crystal  space group  functional  unit-cell volume (Z = 1) [Å³]
Ta3Ru  P4/mmm  LDA  64.47